Computed values

Task: estimate the r2SCAN result for rhombohedral Hf6O in #148.
Answer: entropy of lattice vibrations at 50 K 28.7 J/(mol K), entropy of lattice vibrations at 100 K 93.1 J/(mol K), entropy of lattice vibrations at 200 K 188.3 J/(mol K), entropy of lattice vibrations at 298 K 252.0 J/(mol K), entropy of lattice vibrations at 600 K 369.6 J/(mol K) and entropy of lattice vibrations at 1000 K 457.8 J/(mol K)

Q: What does r²SCAN+rVV10 give for cubic Cr2ZnTe4 in #227?
A: The entropy of lattice vibrations at 50 K is 32.9 J/(mol K), the entropy of lattice vibrations at 100 K is 96.6 J/(mol K), the entropy of lattice vibrations at 200 K is 194.6 J/(mol K), the entropy of lattice vibrations at 298 K is 259.0 J/(mol K), the entropy of lattice vibrations at 600 K is 378.0 J/(mol K) and the entropy of lattice vibrations at 1000 K is 466.9 J/(mol K).

Q: What does r2SCAN give for hexagonal Ta6Ba3Si4O26 in #189?
A: The entropy of lattice vibrations at 50 K is 62 J/(mol K), the entropy of lattice vibrations at 100 K is 211 J/(mol K), the entropy of lattice vibrations at 200 K is 515 J/(mol K), the entropy of lattice vibrations at 298 K is 768 J/(mol K), the entropy of lattice vibrations at 600 K is 1326 J/(mol K) and the entropy of lattice vibrations at 1000 K is 1790 J/(mol K).

Task: estimate the r2SCAN result for hexagonal SrB3F12 in #176.
Answer: entropy of lattice vibrations at 50 K 74 J/(mol K), entropy of lattice vibrations at 100 K 166 J/(mol K), entropy of lattice vibrations at 200 K 306 J/(mol K), entropy of lattice vibrations at 298 K 411 J/(mol K), entropy of lattice vibrations at 600 K 638 J/(mol K) and entropy of lattice vibrations at 1000 K 829 J/(mol K)